When a (1$\bar{1}$2)-oriented LaNi$_{4}$Sb$_{3}$O$_{12}$ surface (space group P1) is calculated with r2SCAN+U+rVV10 (remark: may be polar), the surface energy per unit area is 1.4 J/m^2. We ran r2SCAN on a (10$\bar{1}$4)-oriented Bi$_{2}$Mg$_{4}$O$_{9}$ surface (space group P$\bar{3}$c1) and found that its surface energy per unit area is 1.4 J/m^2.